La$_8$GeSe$_7$ (#225); r2SCAN+rVV10; ⟨V$_{Bader}$⟩(La) 23.5 Å3; ⟨V$_{Bader}$⟩(Ge) 35.4 Å3; ⟨V$_{Bader}$⟩(Se) 33.1 Å3
CoAl$_2$O$_4$ spinel; a learned potential, quasi-harmonic to first order, on a structure that the potential relaxed and DFT didn't; α$_L$ (directional avg., 300 K, ML potential) 5.2 ppm/°C; mean α$_L$ (ML potential, 300–1000 K) 7.1 ppm/°C; mean Grüneisen constant at room temperature using a machine-learned force field 1.12; (∂P/∂T)_V at room temperature from a machine-learned interatomic potential 3.30 MPa/K; a-axis CTE at room temperature (MLIP) 5.2 ppm/°C; linear thermal expansion coefficient along the b axis at room temperature from a machine-learned potential 5.2 ppm/°C; vs expt.: linear thermal expansion coefficient = 8.52 10⁻⁶/K (298 to 1273 K), linear thermal expansion coefficient = 8.7 10⁻⁶/K (spinel, mean value)
Rb$_2$(C$_6$HO$_4$Cl$_2$)$_2$(C$_6$H$_2$O$_4$Cl$_2$)·6H$_2$O (#2); r2SCAN+rVV10; nearest-neighbour bond length d(H–O) 0.98 Å; nearest-neighbour bond length d(C–O) 1.23 Å; nearest-neighbour C–C distance 1.37 Å; nearest-neighbour bond length d(C–Cl) 1.71 Å; nearest-neighbour bond length d(Rb–O) 2.90 Å
Ca$_2$HgAs$_2$ (#36); r2SCAN+rVV10; ΔE$_{hull}$ 0.0 meV per atom; energy of cohesion 3.29 eV per atom; crystallographic density D$_x$ 5.74 g cm⁻³; SOC-corrected formation energy -1.050 eV per atom
bixbyite In2O3 (Ia-3), F on O's site next to Zn on In's site; HSE06; E$_b$ (Fermi level in the middle of the gap, energy released on pairing) 0.73 eV; E$_b$ (Fermi level at the conduction band minimum, energy released on pairing) 0.73 eV; E$_b$ (neutral pair from neutral constituents, energy released on pairing) 2.52 eV
R$\bar{3}$m RbLaSe$_2$(0001) covered by Pna2$_1$ BeSiN$_2$(010); r2SCAN+rVV10 with HSE06 band edges; valence band step from RbLaSe$_2$ to BeSiN$_2$ -4.51 eV; conduction band step from RbLaSe$_2$ to BeSiN$_2$ -0.88 eV
Pnma SrNbO$_3$(010)/Fm$\bar{3}$m CaS(100); r2SCAN+rVV10; minimum distance across the interface d$_{min}$ 2.51 Å; interface dipole potential -0.775 eV
NbMoCr$_2$N$_2$ (#99), -1.5% biaxial strain in the (001) plane, other dimensions held; PBEsol; electronic density of states near the Fermi level (within about 0.2 eV) 0.390 states/eV per atom; strain energy per atom 13.84 meV per atom; average in-plane stress (tensile positive) -13.92 GPa
YAm2O6 (Immm); r²SCAN; N(E$_F$) including spin-orbit coupling 0.49 per eV per atom
Zn(V$_x$Al$_{1-x}$)$_2$O$_4$ (x = 0.625) (#88), random solid solution; r2SCAN+U; crystallographic density D$_x$ 4.97 g cm⁻³; relative volume deviation from Vegard's law 0.2 %
Cs$_2$YbBr$_4$ (#139); mTASK (remark: 4f levels left out); calculated band gap 7.51 eV
C$_{12}$H$_6$Li$_2$O$_4$ (#14), point defect V$_\text{O}$, site 4e at 0.1 0.67 0.57; r2SCAN+rVV10 with HSE06 band edges; (0/+) CTL above the VBM 1.50 eV; (0/+) CTL below the CBM 1.77 eV
In$_{0.25}$Ga$_{0.75}$As$_{0.3125}$Sb$_{0.6875}$/Al$_{0.125}$Ga$_{0.875}$As$_{0.125}$Sb$_{0.875}$ heterojunction, strained to InAs (001); HSE06 with spin–orbit coupling; conduction band step from In$_{0.25}$Ga$_{0.75}$As$_{0.3125}$Sb$_{0.6875}$ to Al$_{0.125}$Ga$_{0.875}$As$_{0.125}$Sb$_{0.875}$ 0.317 eV; valence band step from Al$_{0.125}$Ga$_{0.875}$As$_{0.125}$Sb$_{0.875}$ to In$_{0.25}$Ga$_{0.75}$As$_{0.3125}$Sb$_{0.6875}$ -0.00543 eV; calculated band gap E$_g$ of In$_{0.25}$Ga$_{0.75}$As$_{0.3125}$Sb$_{0.6875}$ 0.336 eV; calculated band gap E$_g$ of Al$_{0.125}$Ga$_{0.875}$As$_{0.125}$Sb$_{0.875}$ 0.648 eV
Ba$_2$ZrTe$_2$S$_2$ (#139); r2SCAN with spin–orbit coupling; SOC-induced valence-band spin splitting 0.00 meV; valence-band spin-splitting coefficient α 0.00 eV Å; conduction-band spin splitting Δ$_c$ 0.00 meV; k-linear conduction-band spin-splitting coefficient 0.00 eV Å
InCrO$_2$ (#12), -0.75% biaxial strain in the (010) plane; r²SCAN; electronic density of states near the Fermi level (within about 0.4 eV) 0.046 states/eV per atom; maximum local spin moment 2.825 μB; strain energy per atom 1.856 meV per atom; average in-plane stress (tensile positive) -2.877 GPa
EuNiH$_3$ (#221); r²SCAN; plasma frequency 4.19 eV; v$_F$,rms 4.21 ×10⁵ m/s; electrical resistivity times electron MFP 13.9 ×10⁻¹⁶ Ω m²; transport spin polarization -42 %